First-principles data

We ran rVV10 on monoclinic CdSbBr (space group P21/m) (using the CdSbI cell parameters) (remark: doubtful: differences from other cells or methods may come from unequal k-meshes, smearings or other settings) and found that its wavenumber of the lowest-lying optical phonon at the Brillouin zone centre (negative if imaginary) is 12.59 cm-1.

We ran r2SCAN+D4 on triclinic MgIn2SeS3 (space group P1) and found that its wavenumber of the lowest-lying optical phonon at the Brillouin zone centre (negative if imaginary) is 78.21 cm-1, its mean electronic dielectric constant ε∞ is 5.151 and its n_avg (long-wavelength limit, mean over directions) is 2.269.

We ran DFT (r2SCAN) on monoclinic K2CaCl4 (space group C2/m) (under biaxial strain of -1% in the (010) plane) and found that its wavenumber of the lowest-lying optical phonon at the Brillouin zone centre (negative if imaginary) is 67.98 cm-1, its mean electronic dielectric constant ε∞ is 2.489 and its n_avg (long-wavelength limit, mean over directions) is 1.578.

When cubic Rb3CoH6 (space group Fm-3m) is calculated with DFT (r2SCAN), the wavenumber of the lowest-lying optical phonon at the Brillouin zone centre (negative if imaginary) is 81.90 cm-1.

We ran DFT (PBEsol) on tetragonal Sc5AuCu4 (space group P4/mmm) and found that its wavenumber of the lowest-lying optical phonon at the Brillouin zone centre (negative if imaginary) is 53.02 cm-1.

When SrMn2Sb2 (space group P-3m1) (+2% biaxial strain in the (0001) plane) is calculated with SevenNet-l3i5 (machine-learned potential) (remark: not the ground state; doubtful: it relaxed to a cell whose proportions differ from the given one's by over 8%), the wavenumber of the lowest-lying optical phonon at the Brillouin zone centre (negative if imaginary) is 44.23 cm-1.

We ran DFT (r2SCAN) on cubic RbTaF6 (space group Fm-3m) (under uniaxial strain of +3% in the [111] direction) (remark: doubtful: two programs disagree under PBEsol) and found that its wavenumber of the lowest-lying optical phonon at the Brillouin zone centre (negative if imaginary) is 15.80 cm-1.

We ran HSE06+D3(BJ) on 2H-TaSe2 (under uniaxial strain of -1.6% in the [1-100] direction) and found that its wavenumber of the lowest-lying optical phonon at the Brillouin zone centre (negative if imaginary) is 20.95 cm-1.

We ran PET-OMAD-S (machine-learned potential) on tetragonal Pb4SnSTe4 (space group I4/mmm) and found that its wavenumber of the lowest-lying optical phonon at the Brillouin zone centre (negative if imaginary) is -122.7 cm-1.

We ran DFT (PBEsol) on tetragonal CsCl2 (space group I4/mmm) (under uniaxial strain of -1% in the [100] direction) and found that its wavenumber of the lowest-lying optical phonon at the Brillouin zone centre (negative if imaginary) is 20.01 cm-1, its mean electronic dielectric constant ε∞ is 3.231 and its n_avg (long-wavelength limit, mean over directions) is 1.798.

We ran PET-MAD-S 1.6 (machine-learned potential) on orthorhombic CsHSe (space group Ama2) and found that its wavenumber of the lowest-lying optical phonon at the Brillouin zone centre (negative if imaginary) is 35.40 cm-1.

When AgTlS2 (space group P-4m2) is calculated with DFT (r2SCAN), the wavenumber of the lowest-lying optical phonon at the Brillouin zone centre (negative if imaginary) is 31.40 cm-1.